- HgNiCoF6 in P-31c: r2SCAN+U E_VBM − E_VBM(opposite spin) 0.55 eV, energy separation between the spin-up and spin-down conduction band minima 0.03 eV
- Ba2MgMo4(P2O7)4 in P1: r2SCAN+U E_VBM − E_VBM(opposite spin) 0.27 eV, energy separation between the spin-up and spin-down conduction band minima 0.16 eV
- HgMnO6Te in P312, trigonal: r2SCAN+U E_VBM − E_VBM(opposite spin) 0.05 eV, energy separation between the spin-up and spin-down conduction band minima 0.17 eV
- F5OV2 in P1, triclinic: r2SCAN+U E_VBM − E_VBM(opposite spin) 0.05 eV, energy separation between the spin-up and spin-down conduction band minima 0.09 eV
- spinel CdCr2O4: r2SCAN+U E_VBM − E_VBM(opposite spin) 1.22 eV, energy separation between the spin-up and spin-down conduction band minima 0.01 eV
- Rb3Np2PuSe6 in C2/m: r2SCAN+rVV10 E_VBM − E_VBM(opposite spin) 1.58 eV, energy separation between the spin-up and spin-down conduction band minima 0.82 eV
- F5PbV in I4/m, tetragonal: r2SCAN+U E_VBM − E_VBM(opposite spin) 0.00 eV, energy separation between the spin-up and spin-down conduction band minima 0.64 eV
- Br6KMoNa in P-31c, trigonal: r2SCAN+U+rVV10 E_VBM − E_VBM(opposite spin) 0.31 eV, energy separation between the spin-up and spin-down conduction band minima 1.55 eV
- AcB2MoO6 in R-3, rhombohedral: r2SCAN+U E_VBM − E_VBM(opposite spin) 1.59 eV, energy separation between the spin-up and spin-down conduction band minima 0.17 eV
- EuTaO4 in C2/c: DFT (r2SCAN) E_VBM − E_VBM(opposite spin) 0.40 eV, energy separation between the spin-up and spin-down conduction band minima 3.59 eV
- Br6CaCeNa in P-31c, trigonal: r2SCAN+U E_VBM − E_VBM(opposite spin) 1.23 eV, energy separation between the spin-up and spin-down conduction band minima 0.83 eV
- HfLi4O6Rh in C2, monoclinic: DFT (r2SCAN) E_VBM − E_VBM(opposite spin) 0.21 eV, energy separation between the spin-up and spin-down conduction band minima 2.11 eV